Computed values

PET-MAD-S 1.6 (machine-learned potential) predicts that Al3PAs2 [Cc] has a volume of the conventional unit cell (24 atoms) of 530.5 Å³. PET-OMat-S (machine-learned potential) predicts that ZrSn3O8 [Pmmm] has a conventional cell volume (12 atoms) of 153.3 Å³. TM gives rocksalt TiC a cell volume V of 80.78 Å³ and a number of formula units Z of 4. DFT-PBEsol predicts that ScSr2NbO6 [P4/mmm] has a conventional cell volume of 131.4 Å³ and a number of formula units Z of 1. PET-MAD-S 1.6 (machine-learned potential) gives Ga2NP [P3m1] a cell volume V (Z = 2) of 124.2 Å³. rVV10 gives sudovikovite (PtSe2) a cell volume (Z = 1) of 65.35 Å³. LDA+SOC predicts that PtIn2 [Fm-3m] has a unit cell volume of 251.0 Å³, a number of formula units Z of 4 and a volume per atom of 20.92 Å³. BEEF-vdW predicts that HfV2N3 [P-6m2] has a cell volume (Z = 2) of 116.6 Å³. PET-OMAD-S+D3(BJ) (machine-learned potential) gives Cu4OS [P-43m] a volume of the conventional unit cell of 90.67 Å³ and a number of formula units Z of 1. r2SCAN+rVV10 gives InGa3Sb3As [P6_3mc] a volume of the unit cell of 453.0 Å³, a number of formula units Z of 2 and a volume per atom of 28.31 Å³. r2SCAN+rVV10 predicts that Cs2TeO3 [P-3] has a unit-cell volume of 307.8 Å³ and a number of formula units Z of 2. vdW-DF2 predicts that LuSi [Cmcm] has a volume of the conventional unit cell of 168.8 Å³, a number of atoms in the cell of 8 and a volume per atom of 21.10 Å³.